HfTa2B2C2 (space group P-6m2)
functional: DFT-PBEsol
total magnetic moment: 0.00 μB per formula unit